Computed values

With r2SCAN, we obtain for Pd9AuTe2 (P4/mmm) a ρλ along the worst axis of 35.7 ×10⁻¹⁶ Ω m². With r2SCAN, we obtain for neutral antisite Mo on the Al sublattice (Mo_Al) (site 5 of 5) in Mo2NiAl9 (#1) (supercell of 36 atoms) a DOS within ~0.4 eV of EF of 0.452 states/eV per atom. With r2SCAN+U, we obtain for NaCeP4O12 (P21/c) an electron density-of-states effective mass of 33 m_e, a Nc at 300 K of 4.7e+21 cm⁻³, an energy separation to the next conduction band of the same spin of 0.00 eV, a separation between Ec↑ and Ec↓ of 0.88 eV, a hole DOS effective mass of 22 m_e and an effective density of states in the valence band at 300 K of 2.5e+21 cm⁻³. Calculations on RbAg2TiF8 (#2) with HSE06 yield a largest sphere-integrated Ag moment magnitude of 0.30 Bohr magnetons and a largest sphere-integrated F moment magnitude of 0.16 Bohr magnetons. Calculations on GdIr2Ga2 (#139) (+2% [001] uniaxial strain, lateral dimensions fixed) with PBEsol+U yield a theoretical bandgap energy of 0.00 eV. With GW (G₀W₀@r2SCAN), we obtain for Pb2SnZr3O9 (Cmmm) a theoretical lowest direct band-gap energy E_dir of 2.858 eV and a median ħω of optical transitions of 6.474 eV. With r2SCAN+rVV10, we obtain for Pb2Zr6N5 (R-3m) a mean atomic volume of 15.6 A^3/atom. With PET-OMAD-S (machine-learned potential), we obtain for InGa5Sb6 (#146) (+2% isotropic strain within the (0001) plane) a mean atomic volume of 30.4 A^3/atom. Calculations on SrNiPuO6 (#15) with r2SCAN+U yield a Ni 3d orbital occupancy per atom of 8.0, a nickel 3d band centre (filled states only, valence band top at zero) of -3.34 eV, a Pu 6d orbital occupancy per atom of 1.6, a plutonium 6d band centre (filled states only, valence band top at zero) of -3.77 eV, a Pu 5f orbital occupancy per atom of 4.7 and a plutonium 5f band centre (filled states only, valence band top at zero) of -2.04 eV. Calculations on LaAg3Cl6 (#148) with r2SCAN+rVV10 yield a shortest Ag–Cl distance of 2.66 Å and a shortest La–Cl distance of 2.79 Å. With r2SCAN, we obtain for a pair made of N at the O position and F at the O position (N_O–F_O) in beta-Ga2O3 (remark: F_O–N_O(+4) may not be converged) a metastable E(3+/4+) - E_VBM of 0.08 eV. With r2SCAN, we obtain for Zr4AgAuN2 (#38) a theoretical bandgap energy of 0.00 eV. Calculations on HgUCl5 (#74) with r2SCAN+rVV10 yield a mean atomic volume of 34.7 A^3/atom. Calculations on Rb2KBP2 (#15) with r2SCAN+rVV10 yield a phosphorus 3p band centre (filled states only, valence band top at zero) of -1.51 eV. Calculations on Mg2HgGe (#225) with r2SCAN yield a mean atomic volume of 20.0 A^3/atom. Calculations on Sr5SnTe6 (#12) (300 K) with r2SCAN+rVV10 yield a median mean free path of heat-carrying phonons of 28 nm, a median group speed of heat-conducting phonon modes of 1.7 km s⁻¹ and a median τph (heat carriers) of 13 ps. Calculations on KCrSnO4 (#6) with r2SCAN with spin–orbit coupling yield a magnetocrystalline anisotropy coefficient of 0.098 MJ/m³ and a magnetic anisotropy energy (MAE) of 0.063 meV per magnetic atom. Calculations on NH3 (#198) with r2SCAN+rVV10 yield a N 2p orbital occupancy per atom of 4.4, a nitrogen 2p band centre (filled states only, valence band top at zero) of -3.43 eV, a H 1s orbital occupancy per atom of 0.5 and a hydrogen 1s band centre (filled states only, valence band top at zero) of -5.35 eV. Calculations on Sr4GeN4 (#14) with r2SCAN yield a 44 component of the elastic stiffness tensor in Voigt notation of 19.9 GPa, a 55 component of the elastic stiffness tensor in Voigt notation of 46.0 GPa, a 66 component of the elastic stiffness tensor in Voigt notation of 43.8 GPa, a 15 component of the elastic stiffness tensor in Voigt notation of 2.1 GPa, a 25 component of the elastic stiffness tensor in Voigt notation of 9.5 GPa and a 35 component of the elastic stiffness tensor in Voigt notation of 5.9 GPa. Calculations on Ba2ScTaSe6 (#166) with r2SCAN+rVV10 yield an average Bader volume of Ba of 28.6 Å3, an average Bader volume of Sc of 10.1 Å3, an average Bader volume of Ta of 12.8 Å3 and an average Bader volume of Se of 32.3 Å3. Calculations on a pair made of a Li interstitial and S at the O position (Li_i–S_O) in baddeleyite-type HfO2 with PBE0 (remark: some electrons of S_O–Li_i(0) may be the host's own; a level of S_O–Li_i may be missing) yield an association energy (isolated defects minus complex) for S_O× + Li_i× → (S_O–Li_i)× of 0.27 eV. With r2SCAN, we obtain for La3Sc (#139) a K0 of 30 GPa. Calculations on Sr2AgGe (#11) with r2SCAN yield a plasma frequency of 2.36 eV, an rms electron group velocity at EF of 3.24 ×10⁵ m/s, a figure of merit ρ0λ of 30.5 ×10⁻¹⁶ Ω m², a minimum plasma energy ħω_p of 1.61 eV, a maximum Drude plasma frequency of 3.02 eV and a product of bulk resistivity and mean free path (ρ0λ) along the optimal axis of 18.9 ×10⁻¹⁶ Ω m². Calculations on V3AuN (#221) with r2SCAN with spin–orbit coupling yield an orbital magnetic moment of vanadium with spins along [111] of -0.021 Bohr magnetons and an orbital magnetic moment of vanadium with spins along [1 −1 0] of -0.016 Bohr magnetons. With r2SCAN, we obtain for Nb2Mn3Co (#194) a ρλ along the worst axis of 24.8 ×10⁻¹⁶ Ω m². With r2SCAN, we obtain for Ba3Nb2O7 (#139) a compressive thermal stress along a per unit temperature rise in a fixed cell at 300 K of 3.7 MPa/K, a b-axis thermal pressure coefficient at 300 K of 3.7 MPa/K and a thermal pressure coefficient along the c axis at 300 K of 3.4 MPa/K. With vdW-DF-cx, we obtain for the (100) surface of Cr3Rh7 (C2/m) (13.2 Å film) (remark: not the ground state) a vacuum work function of 4.23 eV. Calculations on CrAsSe3 (#62) (600 K) with r2SCAN+rVV10 yield a median mean free path of heat-carrying phonons of 7.0 nm, a median group speed of heat-conducting phonon modes of 1.7 km s⁻¹ and a median τph (heat carriers) of 4.0 ps. Calculations on C18H14N2O6 (P-1) with r2SCAN+rVV10 yield an enthalpy of formation of -0.19 eV/atom. With r2SCAN, we obtain for AuCuInGaTe3Se (P1) (remark: doubtful: this method may have relaxed the cell to another structure than the given one) a maximum zone-centre phonon frequency ω_max of the modelled cell of 226.1 cm^-1. With r2SCAN, we obtain for Sb substituting for W in WAlO4 (Cmmm) (1 in 4) a cell length a of 6.323 Å, a unit-cell parameter b of 6.585 Å, a unit-cell edge length c of 2.900 Å, an average of the 6 shortest interatomic distances from the doping site of 1.986 Å and a volumetric strain based on volume per atom of 1.289 %. With r2SCAN+rVV10, we obtain for a Ba3TeS2(10-10) slab (#164) (outermost layer Ba (out of BaS), subsurface S (out of BaS) and BaTe) a surface energy per unit area of 0.85 J m-2.